{"formula": "ZnInAsTe(011̄8)", "sg": "#160", "case": "InAs-terminated, with ZnTe beneath, from the bulk band edges", "xc": "DFT-HSE06", "surface electron affinity χ [eV]": 4.25}